Calculated properties

## Ag2In2Ga (C2/m, #12)
r²SCAN results
absorptive part of the interband relative permittivity at 3 eV: 6.9
absorptive part of the interband relative permittivity at 5 eV: 2.4

## Y2CBi (R-3m)
r²SCAN results
absorptive part of the interband relative permittivity at 0.5 eV: 23
absorptive part of the interband relative permittivity at 0.75 eV: 26
absorptive part of the interband relative permittivity at 1 eV: 26
absorptive part of the interband relative permittivity at 1.25 eV: 11
absorptive part of the interband relative permittivity at 1.5 eV: 12
absorptive part of the interband relative permittivity at 2 eV: 12

## Y4PtZn2Al (R-3m, #166)
r²SCAN results
absorptive part of the interband relative permittivity at 0.5 eV: 65
absorptive part of the interband relative permittivity at 0.75 eV: 40
absorptive part of the interband relative permittivity at 1 eV: 22
absorptive part of the interband relative permittivity at 1.25 eV: 19
absorptive part of the interband relative permittivity at 1.5 eV: 20
absorptive part of the interband relative permittivity at 2 eV: 16

## PrNi2In (Pmma, #51)
r²SCAN results
absorptive part of the interband relative permittivity at 0.5 eV: 83
absorptive part of the interband relative permittivity at 0.75 eV: 57
absorptive part of the interband relative permittivity at 1 eV: 40
absorptive part of the interband relative permittivity at 1.25 eV: 31
absorptive part of the interband relative permittivity at 1.5 eV: 22
absorptive part of the interband relative permittivity at 2 eV: 18

## NiPdP (P4/nmm, #129)
r²SCAN results
absorptive part of the interband relative permittivity at 0.5 eV: 105
absorptive part of the interband relative permittivity at 0.75 eV: 41
absorptive part of the interband relative permittivity at 1 eV: 15
absorptive part of the interband relative permittivity at 1.25 eV: 16
absorptive part of the interband relative permittivity at 1.5 eV: 12
absorptive part of the interband relative permittivity at 2 eV: 9.4

## Y2NiCu2 (C2/m, #12)
r²SCAN results
absorptive part of the interband relative permittivity at 3 eV: 9.8
absorptive part of the interband relative permittivity at 5 eV: 5.5

## CaFeSn3 (I4mm, #107)
r²SCAN results
absorptive part of the interband relative permittivity at 0.5 eV: 78
absorptive part of the interband relative permittivity at 0.75 eV: 53
absorptive part of the interband relative permittivity at 1 eV: 28
absorptive part of the interband relative permittivity at 1.25 eV: 24
absorptive part of the interband relative permittivity at 1.5 eV: 27
absorptive part of the interband relative permittivity at 2 eV: 25

## WRu5Si4 (P4/mmm, #123)
r²SCAN results
absorptive part of the interband relative permittivity at 0.5 eV: 23
absorptive part of the interband relative permittivity at 0.75 eV: 14
absorptive part of the interband relative permittivity at 1 eV: 22
absorptive part of the interband relative permittivity at 1.25 eV: 12
absorptive part of the interband relative permittivity at 1.5 eV: 11
absorptive part of the interband relative permittivity at 2 eV: 17

## Zr2Rh3Pt3 (Pmmm)
r²SCAN results
absorptive part of the interband relative permittivity at 0.5 eV: 19
absorptive part of the interband relative permittivity at 0.75 eV: 33
absorptive part of the interband relative permittivity at 1 eV: 29
absorptive part of the interband relative permittivity at 1.25 eV: 24
absorptive part of the interband relative permittivity at 1.5 eV: 21
absorptive part of the interband relative permittivity at 2 eV: 23

## Ca3AlN (Pm-3m)
r²SCAN results
absorptive part of the interband relative permittivity at 3 eV: 3.5
absorptive part of the interband relative permittivity at 5 eV: 3.8

## VNiRhPt (I-4m2, #119)
r²SCAN results
absorptive part of the interband relative permittivity at 3 eV: 22
absorptive part of the interband relative permittivity at 5 eV: 6.4

## YAg3 (I4/mmm, #139)
r²SCAN results
absorptive part of the interband relative permittivity at 0.5 eV: 62
absorptive part of the interband relative permittivity at 0.75 eV: 44
absorptive part of the interband relative permittivity at 1 eV: 34
absorptive part of the interband relative permittivity at 1.25 eV: 15
absorptive part of the interband relative permittivity at 1.5 eV: 7.5
absorptive part of the interband relative permittivity at 2 eV: 9.2